Computed values

compound; symmetry; functional; result
KTlOSe; Pmm2; PBE+D3(BJ); "unit cell volume 110.1 Å³; number of formula units Z 1"
AlB5N6; R32; MACE-MPA-0+D3(BJ) (machine-learned potential); "unit cell volume (hexagonal axes) 335.9 Å³; number of formula units Z 3"
ordered Hg0.75Zn0.25Se0.5Te0.5; Amm2; Stillinger-Weber (force field); "unit cell volume 469.9 Å³; number of atoms in the cell 16; volume per atom 29.37 Å³"
CaAu2Zn2Ga2; R-3m; r2SCAN meta-GGA; "unit cell volume (hexagonal axes) 403.8 Å³; number of atoms in the cell 21; volume per atom 19.23 Å³"
HoReB2; Pnma; DFT (PBE); unit cell volume (Z = 4) 201.3 Å³
SrRuOF4; C2/c; r2SCAN meta-GGA; "unit cell volume 440.4 Å³; number of formula units Z 4; volume per atom 15.73 Å³"
Cu3Ru7O20; Cmmm; r2SCAN meta-GGA; "unit cell volume 618.0 Å³; number of atoms in the cell 60; volume per atom 10.30 Å³"
PrIrH6; R-3m; r2SCAN meta-GGA; unit cell volume (hexagonal axes, 24 atoms) 220.1 Å³